DFT results

Within the Bethe-Salpeter equation for an X-ray absorption spectrum (on r²SCAN's bands), C2F6 (space group C2/m) is found to have a Bethe–Salpeter C 1s photoabsorption cross section at the lowest-energy peak of 17.8 Mb.